First-principles data

## Ag₂Au₈GaIn [P2/m]
DFT-r2SCAN results
remark: doubtful: it includes the strain energy of another functional's geometry
energy relative to the C2/m order: -0.947 meV/atom

## PbHgTe2 [C2]
DFT-r2SCAN results
energy relative to the C2/m order: -1.121 meV/atom